Computed values

monoclinic silver metaborate (AgBO2) (C2/m, No. 12); r2SCAN meta-GGA; unit cell volume (16 atoms) 196.1 Å³